Calculated properties

formula; symmetry; case; theory; electronic heat capacity coefficient γ [mJ/(mol K²)]
Ni7Ir; No. 225; uniaxial ε_[001] = +3%, ε⊥ = 0; PBEsol+DMFT; 88.48
HfZrCoSi2; I-4m2; -; PBEsol+DMFT; 21.400
MnFe3Si4; R3; +1.6% biaxial strain in the (0001) plane, other dimensions held; PBEsol+DMFT; 31.912
W2CoPt; Pmmm; -; PBEsol+DMFT; 12.708
Ir6CrNb; No. 123; -; PBEsol+DMFT; 36.032
Al4CdRhY2; No. 38; -; PBEsol+DMFT; 7.088
Al8Pt4IrCo; No. 12; -; PBEsol+DMFT; 5.66
LaNiAs; I41md; on the lattice of LaPtAs; PBEsol+DMFT; 4.815
antiperovskite AlTi3N; -; -; PBEsol+DMFT; 12.220
Co6WTa; No. 25; under biaxial strain of +1% in the (001) plane; PBEsol+DMFT; 48.448
kotulskite (PdTe); -; (10-10)-oriented surface, 3.6 Å thick film; PBEsol+DMFT; 3.506
Fe2P-type NiCoP; -; -; PBEsol+DMFT; 6.816
Fe3B2; No. 127; at 3 GPa; PBEsol+DMFT; 79.05
Ni4CoY2Si3; No. 115; [100] axis strained uniaxially by +2%; PBEsol+DMFT; 60.19
W3Ti; No. 71; -; PBEsol+DMFT; 7.744
W7Ti2; No. 164; -; PBEsol+DMFT; 17.775
ZnNiIrTi; No. 119; -; PBEsol+DMFT; 3.840
InNiY; No. 189; -; PBEsol+DMFT; 7.458
Co2Ni2Cu; R3m; -; PBEsol+DMFT; 76.50
NiTa3; No. 65; at 8 GPa; PBEsol+DMFT; 9.680
Ru2WSi; -; slab cut parallel to the (110) plane, ~8 Å thick, indexed on the ordered crystal's axes; PBEsol+DMFT; 7.912
TiZr2HfN4; No. 25; -; PBEsol+DMFT; 7.640
Hf2ZrRh; P4/mmm; -; PBEsol+DMFT; 9.200
Ta3Cu; Pm-3n; -; PBEsol+DMFT; 15.152
MoCu3S4; P-43m; -; PBEsol+DMFT; 33.688
Ti2NbZr3Ge4; No. 38; under biaxial strain of -0.8% in the (100) plane; PBEsol+DMFT; 23.10
GaRh2Li; No. 225; -; PBEsol+DMFT; 4.812
W2NbS8; No. 164; -; PBEsol+DMFT; 20.44
Co5NbTi4; No. 123; under biaxial strain of -0.8% in the (100) plane; PBEsol+DMFT; 48.15
Ru3AgCo3; No. 107; -; PBEsol+DMFT; 77.70
Ti6InSn; Pm-3; -; PBEsol+DMFT; 42.840
Pt2NbTiSi2; No. 26; superlattice with a 1 + 1 repeat; PBEsol+DMFT; 11.538